First-principles data

When the 121Sb Mössbauer spectrum of CaSb2 (calcium diantimonide) (space group Cmcm) is calculated with r2SCAN+rVV10, the mean isomer shift against InSb is -1.44 mm/s. When the 121Sb Mössbauer spectrum of La2Ir4InSb3 (space group P-4m2) is calculated with r²SCAN, the mean isomer shift against InSb is 2.52 mm/s. When the 121Sb Mössbauer spectrum of SrCu2Sb2 (space group P4/nmm) is calculated with r²SCAN, the mean isomer shift against InSb is 0.28 mm/s. We ran r²SCAN on the 121Sb Mössbauer spectrum of LiLaAmSbO6 (space group P-1) and found that its mean isomer shift against InSb is 8.05 mm/s. We ran r2SCAN+rVV10 on the 121Sb Mössbauer spectrum of Cs2SrCdSb2 (space group Pmc21) and found that its mean isomer shift against InSb is 0.77 mm/s. When the 121Sb Mössbauer spectrum of CuInSb2S5 (space group Cmc21) is calculated with r²SCAN, the mean isomer shift against InSb is -6.34 mm/s. When the 121Sb Mössbauer spectrum of AgSb2S4 (space group C2/c) is calculated with r²SCAN, the mean isomer shift against InSb is -6.54 mm/s.